Computed values

ordered Hf1.5Zr0.5BS in P3m1 was studied in MACE-MPA-0 (machine-learned potential), where its unit cell volume equals 128.6 Å³ and its number of atoms in the cell equals 8.
Within r2SCAN+D3(BJ)-ATM, ZnMg2N2 in C2/m is found to have a unit-cell volume of 262.1 Å³, a number of formula units Z of 4 and a volume per atom of 13.10 Å³.
Within DFT (r2SCAN), Pt2Fe5Mn in P-4m2 is found to have a cell volume of 106.7 Å³ and a number of atoms in the cell of 8.
Within DFT (r2SCAN), Ti3Pb2O8 in C2/m is found to have a cell volume V (Z = 2) of 361.1 Å³ and a volume per atom of 13.89 Å³.
Within DFT-LDA, ordered Ga0.5Al0.5As0.5Sb0.5 in P3m1 is found to have a volume of the unit cell (4 atoms) of 101.0 Å³ and a volume per atom of 25.25 Å³.
Mg4Cl3FAt4 in I-42m was studied in BEEF-vdW, where its cell volume (24 atoms) equals 727.5 Å³ and its volume per atom equals 30.31 Å³.
Cu2SiSe3 in Imm2 was studied in DFT (r2SCAN), where its unit cell volume equals 248.6 Å³ and its number of formula units Z equals 2.
Within DFT-LDA, rock salt YP in Fm-3m is found to have a unit cell volume of 171.4 Å³ and a number of formula units Z of 4.
ErPt3 in Pm-3m was studied in DFT (r2SCAN), where its unit cell volume equals 67.24 Å³ and its number of atoms in the cell equals 4.
Within MACE-MPA-0 (machine-learned potential), Nb2ZrHfGe2 in I4mm is found to have a unit cell volume of 222.8 Å³, a number of formula units Z of 2 and a volume per atom of 18.56 Å³.
perite (BiPbO2Cl) was studied in hybrid DFT (HSE06), where its cell volume V equals 397.4 Å³ and its number of atoms in the cell equals 20.
Within OFR2, Ta3Cu in P4/mmm is found to have a unit cell volume (4 atoms) of 65.09 Å³.
Within hybrid DFT (HSE06), RbSn3Sb3 in Pnma is found to have a volume of the conventional unit cell of 1042 Å³ and a number of atoms in the cell of 28.
Within DFT (PBEsol), ordered Ba0.5Ca0.5NbO3 in P4/mmm is found to have a cell volume V of 130.9 Å³ and a number of atoms in the cell of 10.
Within DFT (r2SCAN), Ru6Al4CuNi in P3m1 is found to have a unit cell volume of 162.5 Å³ and a number of formula units Z of 1.
Sn3Hf4Ni5Ac4Sb2F10 in P3m1 was studied in hybrid DFT (HSE06), where its unit cell volume (28 atoms) equals 489.4 Å³.
AgScCs2Cl6 in Fm-3m was studied in DFT (r2SCAN), where its cell volume (40 atoms) equals 1147 Å³ and its volume per atom equals 28.68 Å³.
AlBAs2 in P-4m2 was studied in DFT (r2SCAN), where its unit cell volume (4 atoms) equals 72.62 Å³.
Within DFT (r2SCAN), LaCu in P63/mmc is found to have a cell volume (Z = 2) of 101.1 Å³ and a volume per atom of 25.27 Å³.
Ga2BaSi2O8 in C2/c was studied in DFT (r2SCAN), where its cell volume V equals 1536 Å³, its number of atoms in the cell equals 104 and its volume per atom equals 14.77 Å³.
Al3Y2BN6 in P3m1 was studied in MACE-MPA-0 (machine-learned potential), where its unit cell volume (Z = 1) equals 149.2 Å³ and its volume per atom equals 12.43 Å³.
Within PET-OMat-S (machine-learned potential), Pt4FeDy in P-6m2 is found to have a conventional cell volume of 107.1 Å³ and a number of atoms in the cell of 6.
TaLaAs in P4/nmm was studied in DFT (r2SCAN), where its cell volume V equals 137.5 Å³, its number of formula units Z equals 2 and its volume per atom equals 22.92 Å³.
NbW3C4 in Cmm2 was studied in mBEEF, where its unit cell volume equals 167.7 Å³ and its number of atoms in the cell equals 16.